First-principles data

Calculations on Ba₂CuMn(P₂O₇)₂ [P1, no. 1] with r2SCAN+U shifted to the HSE06 gap yield a refractive index at long wavelengths of 1.68, an electronic permittivity of 2.81, a refractive index at 589 nm of 1.70, a birefringence at long wavelengths of 0.064, a birefringence at 589 nm of 0.079 and an onset of direct absorption at 1 per μm of 2.63 eV.

With r2SCAN shifted to the HSE06 gap, we obtain for Ag4P2S7 [C2/c] a refractive index at long wavelengths of 2.46, an electronic permittivity of 6.07, a refractive index at 589 nm of 2.60, a birefringence at long wavelengths of 0.070, a birefringence at 589 nm of 0.088 and a Abbe number of 13.

With r2SCAN+U shifted to the HSE06 gap, we obtain for K₂MoCl₄F₂ [P1̄, no. 2] a refractive index at long wavelengths of 1.79, an electronic permittivity of 3.20, a refractive index at 589 nm of 1.84, a birefringence at long wavelengths of 0.191, a birefringence at 589 nm of 0.162 and an onset of direct absorption at 1 per μm of 1.99 eV.

Calculations on NaRuBr6 [P42/m] with r2SCAN+rVV10 shifted to the HSE06 gap yield a refractive index at long wavelengths of 2.98, an electronic permittivity of 8.85, a refractive index at 589 nm of 1.46, a birefringence at long wavelengths of 0.019, a birefringence at 589 nm of 0.203 and an onset of direct absorption at 1 per μm of 1.15 eV.

With r2SCAN shifted to the HSE06 gap, we obtain for K2GeF4 [Cmcm] a refractive index at long wavelengths of 1.56, an electronic permittivity of 2.45, a refractive index at 589 nm of 1.62, a birefringence at long wavelengths of 0.188, a birefringence at 589 nm of 0.289 and a Abbe number of 11.

With r2SCAN+rVV10 shifted to the HSE06 gap, we obtain for Ag2PbSnBr6 [R-3] a refractive index at long wavelengths of 2.30, an electronic permittivity of 5.27, a refractive index at 589 nm of 2.48, a birefringence at long wavelengths of 0.042, a birefringence at 589 nm of 0.049 and a Abbe number of 7.8.

With r2SCAN+rVV10 shifted to the HSE06 gap, we obtain for CsSrPS₄ [P2₁/m, no. 11] a refractive index at long wavelengths of 2.04, an electronic permittivity of 4.17, a refractive index at 589 nm of 2.10, a birefringence at long wavelengths of 0.044, a birefringence at 589 nm of 0.053 and a Abbe number of 24.

Calculations on C24H26O6S2 [P-1] with r2SCAN+rVV10 shifted to the HSE06 gap yield a refractive index at long wavelengths of 1.78, an electronic permittivity of 3.15, a refractive index at 589 nm of 1.83, a birefringence at long wavelengths of 0.315, a birefringence at 589 nm of 0.377 and a Abbe number of 17.

Calculations on LuSb₂O₄Cl [P4/mmm, no. 123] with r2SCAN shifted to the HSE06 gap yield a refractive index at long wavelengths of 2.31, an electronic permittivity of 5.33, a refractive index at 589 nm of 2.43, a birefringence at long wavelengths of 0.092, a birefringence at 589 nm of 0.053 and an onset of direct absorption at 1 per μm of 2.51 eV.

Calculations on C11H9CuIN3O [P-1] with r2SCAN+rVV10 shifted to the HSE06 gap yield a refractive index at long wavelengths of 1.85, an electronic permittivity of 3.41, a refractive index at 589 nm of 1.92, a birefringence at long wavelengths of 0.244, a birefringence at 589 nm of 0.281 and an onset of direct absorption at 1 per μm of 2.71 eV.

With r2SCAN shifted to the HSE06 gap, we obtain for Tl₃Ca₂HgF₉ (thallium calcium mercury fluoride) [P3̄m1, no. 164] a refractive index at long wavelengths of 1.71, an electronic permittivity of 2.92, a refractive index at 589 nm of 1.74, a birefringence at long wavelengths of 0.003, a birefringence at 589 nm of 0.003 and a Abbe number of 37.

Calculations on NaBiCd₂Cl₈ (sodium bismuth cadmium chloride) [P2/m, no. 10] with r2SCAN shifted to the HSE06 gap+SOC yield a refractive index at long wavelengths of 1.97, an electronic permittivity of 3.88, a refractive index at 589 nm of 2.06, a birefringence at long wavelengths of 0.033, a birefringence at 589 nm of 0.030 and a Abbe number of 14.

With r2SCAN+U shifted to the HSE06 gap, we obtain for weberite Na₂MnCrF₇ a refractive index at long wavelengths of 1.46, an electronic permittivity of 2.14, a refractive index at 589 nm of 1.48, a birefringence at long wavelengths of 0.006, a birefringence at 589 nm of 0.007 and a Abbe number of 46.

With r2SCAN+rVV10 shifted to the HSE06 gap, we obtain for Cs₂AuPS₄ [Pbcm, no. 57] a refractive index at long wavelengths of 2.07, an electronic permittivity of 4.29, a refractive index at 589 nm of 2.15, a birefringence at long wavelengths of 0.207, a birefringence at 589 nm of 0.238 and a Abbe number of 17.

Calculations on C₁₀H₁₃AgO₂S₂ [P1̄, no. 2] with r2SCAN+rVV10 shifted to the HSE06 gap yield a refractive index at long wavelengths of 1.78, an electronic permittivity of 3.18, a refractive index at 589 nm of 1.82, a birefringence at long wavelengths of 0.247, a birefringence at 589 nm of 0.276 and a Abbe number of 26.

Calculations on PN₄H₈Cl [Pbcn, no. 60] with r2SCAN+rVV10 shifted to the HSE06 gap yield a refractive index at long wavelengths of 1.61, an electronic permittivity of 2.59, a refractive index at 589 nm of 1.62, a birefringence at long wavelengths of 0.076, a birefringence at 589 nm of 0.078 and a Abbe number of 58.

Calculations on Na₂Pb₃NpSe₆ (sodium lead neptunium selenide) [C2/m, no. 12] with r2SCAN+rVV10 shifted to the HSE06 gap yield a refractive index at long wavelengths of 2.88, an electronic permittivity of 8.32, a refractive index at 589 nm of 3.30, a birefringence at long wavelengths of 0.151, a birefringence at 589 nm of 0.291 and an onset of direct absorption at 1 per μm of 1.81 eV.

Calculations on Ba2CaIrO6 [Fm-3m] with r2SCAN shifted to the HSE06 gap yield a refractive index at long wavelengths of 2.35, an electronic permittivity of 5.52, a refractive index at 589 nm of 2.81, an onset of direct absorption at 1 per μm of 2.26 eV, a calculated onset above band gap of 0.56 eV and an onset of direct absorption at 10 per μm of 2.35 eV.

Calculations on SnP₄O₁₂ [Pbcn, no. 60] with r2SCAN shifted to the HSE06 gap yield a refractive index at long wavelengths of 1.56, an electronic permittivity of 2.44, a refractive index at 589 nm of 1.57, a birefringence at long wavelengths of 0.026, a birefringence at 589 nm of 0.027 and a Abbe number of 70.

Calculations on Na₂CdPd₂O₆ (sodium cadmium palladium oxide) [C2/m, no. 12] with r2SCAN shifted to the HSE06 gap yield a refractive index at long wavelengths of 2.40, an electronic permittivity of 5.75, a refractive index at 589 nm of 2.61, a birefringence at long wavelengths of 0.350, a birefringence at 589 nm of 0.466 and an onset of direct absorption at 1 per μm of 2.74 eV.

With r2SCAN shifted to the HSE06 gap, we obtain for SrV2O6 [C2/m] a refractive index at long wavelengths of 1.94, an electronic permittivity of 3.78, a refractive index at 589 nm of 2.00, a birefringence at long wavelengths of 0.131, a birefringence at 589 nm of 0.130 and a Abbe number of 24.

With r2SCAN shifted to the HSE06 gap+SOC, we obtain for Sr₃Sc₂Bi₄ intermetallic [C2/m, no. 12] a refractive index at long wavelengths of 3.57, an electronic permittivity of 12.7, a refractive index at 589 nm of 3.51, a birefringence at long wavelengths of 0.483, a birefringence at 589 nm of 0.484 and an onset of direct absorption at 1 per μm of 0.90 eV.

Calculations on SCBO [I4/mcm, no. 140] with r2SCAN shifted to the HSE06 gap yield a refractive index at long wavelengths of 1.73, an electronic permittivity of 3.00, a refractive index at 589 nm of 1.76, a birefringence at long wavelengths of 0.217, a birefringence at 589 nm of 0.249 and a Abbe number of 30.

Calculations on Fr₂LaAgBr₆ (francium lanthanum silver bromide) [Fm3̄m, no. 225] with r2SCAN+rVV10 shifted to the HSE06 gap yield a refractive index at long wavelengths of 1.82, an electronic permittivity of 3.31, a refractive index at 589 nm of 1.86, a Abbe number of 32, an onset of direct absorption at 1 per μm of 5.13 eV and a calculated onset above band gap of 0.60 eV.